Calculated properties

Q: What does DFT-r2SCAN give for Au₆CuMg [P4/mmm]?
A: The nearest-neighbour spacing d(Au–Au) is 2.85 Å, the shortest Cu–Au distance is 2.85 Å and the shortest Mg–Au distance is 2.88 Å.